formula & space group & functional & a* minus b* in the CIE L*a*b* colour space \\
\hline
CoRu6Si & P4/mmm & r²SCAN & -2.0 \\